Within LDA, the Zn-Rh-In compound ZnRhIn<sub>2</sub> (#123) is found to have a cell volume (4 atoms) of 67.00 Å³.
Rb5TeCl3 (P4/nmm) was studied in r2SCAN+rVV10, where its conventional cell volume equals 653.6 Å³, its number of atoms in the cell equals 18 and its volume per atom equals 36.31 Å³.
Within PBEsol, Sr<sub>3</sub>Ge<sub>2</sub>As<sub>4</sub> (#2) is found to have a cell volume (Z = 6) of 1444 Å³.
CdBr2 (R-3m) was studied in r2SCAN+rVV10, where its unit cell volume (hexagonal axes, Z = 6) equals 517.3 Å³.
Within PBE, CsCl-type LaCd (#221) is found to have a volume of the unit cell (Z = 1) of 61.24 Å³.
the Hf-Nb-In-Al compound HfNbInAl (#99) was studied in HSEsol, where its unit cell volume (4 atoms) equals 73.84 Å³.
Within r2SCAN, sodium lanthanum ruthenium oxide (NaLaRu<sub>2</sub>O<sub>8</sub>) (#1) is found to have a volume of the conventional unit cell of 160.0 Å³ and a number of formula units Z of 1.
Within PET-MAD-S 1.6 (machine-learned potential), InGa3AsSb3 (P3m1) is found to have a cell volume V of 231.0 Å³ and a number of formula units Z of 1.
Sr<sub>2</sub>OTe (#63) was studied in GAM, where its unit cell volume equals 481.6 Å³, its number of atoms in the cell equals 16 and its volume per atom equals 30.10 Å³.
Within r2SCAN, erbium copper silicide (Er<sub>3</sub>Cu<sub>4</sub>Si<sub>4</sub>) (#71) is found to have a volume of the conventional unit cell (Z = 2) of 357.7 Å³ and a volume per atom of 16.26 Å³.
Within TM, β-lutetium borate is found to have a cell volume (hexagonal axes, 30 atoms) of 341.2 Å³.
SnSiO<sub>4</sub> (#51) was studied in rigid-ion Morse (force field), where its cell volume equals 268.7 Å³ and its number of formula units Z equals 2.
lanthanum iron carbide (La<sub>4</sub>Fe<sub>3</sub>C<sub>5</sub>) (#12) was studied in r2SCAN, where its cell volume V equals 420.7 Å³ and its number of atoms in the cell equals 24.
AgCu8 (I4/mmm) was studied in PBEsol, where its unit-cell volume equals 214.9 Å³ and its number of atoms in the cell equals 18.
Within r2SCAN, potassium gold oxide (K<sub>3</sub>AuO<sub>2</sub>) (#72) is found to have a cell volume V of 489.4 Å³ and a number of formula units Z of 4.
Within r2SCAN+rVV10, sodium molybdenum oxide (NaMoO<sub>2</sub>) (#166) is found to have a unit cell volume (hexagonal axes, Z = 3) of 124.4 Å³ and a volume per atom of 10.37 Å³.
Within PBE, NbCoPb (F-43m) is found to have a unit-cell volume (Z = 4) of 224.2 Å³.
Within vdW-DF-cx, cesium gadolinium cadmium selenide (CsGdCdSe<sub>3</sub>) (#63) is found to have a volume of the conventional unit cell of 743.5 Å³ and a number of formula units Z of 4.
Within LDA, PtNi5Si6 (Pmm2) is found to have a cell volume (Z = 1) of 140.5 Å³.
Er2CuGa (P4/mmm) was studied in r2SCAN, where its conventional cell volume equals 83.20 Å³, its number of formula units Z equals 1 and its volume per atom equals 20.80 Å³.
NaAgIBr (#160) was studied in WC, where its volume of the conventional unit cell (hexagonal axes) equals 327.5 Å³ and its number of atoms in the cell equals 12.
Within PBEsol, the Sr-In-Sn compound Sr<sub>3</sub>In<sub>2</sub>Sn<sub>2</sub> (#71) is found to have a unit-cell volume of 461.3 Å³, a number of atoms in the cell of 14 and a volume per atom of 32.95 Å³.
Within r2SCAN, potassium magnesium phosphide (KMgP) (#129) is found to have a unit cell volume (Z = 2) of 149.2 Å³.
Within PET-OMAD-S+D3(BJ) (machine-learned potential), B2Al2P3Sb (Amm2) is found to have a cell volume V of 268.0 Å³ and a number of atoms in the cell of 16.
SnGeO<sub>4</sub> (#109) was studied in PET-OMAD-S+D3(BJ) (machine-learned potential), where its volume of the conventional unit cell equals 256.0 Å³, its number of atoms in the cell equals 24 and its volume per atom equals 10.67 Å³.
Within PBEsol, the Cu-In-Sn compound Cu<sub>4</sub>In<sub>3</sub>Sn (#25) is found to have a unit cell volume of 141.0 Å³ and a number of atoms in the cell of 8.
Within r2SCAN, the Ti-Mo compound TiMo<sub>5</sub> (#65) is found to have a cell volume of 187.2 Å³, a number of atoms in the cell of 12 and a volume per atom of 15.60 Å³.
Within optPBE-vdW, bismuth selenochloride (#11) is found to have a cell volume V of 188.2 Å³ and a number of formula units Z of 2.
Within CHGNet 0.3.0 (machine-learned potential), niobium dioxyfluoride (#123) is found to have a unit cell volume of 63.49 Å³ and a number of formula units Z of 1.
V2ReAl2Si4 (C222) was studied in r2SCAN, where its unit cell volume equals 237.2 Å³ and its number of atoms in the cell equals 18.
lutetium yttrium carbide (Lu<sub>2</sub>Y<sub>2</sub>C<sub>3</sub>) (#199) was studied in r2SCAN+rVV10, where its unit cell volume (28 atoms) equals 460.0 Å³.
PbHgO2 (R-3m) was studied in PBEsol, where its volume of the unit cell (hexagonal axes, Z = 3) equals 244.5 Å³.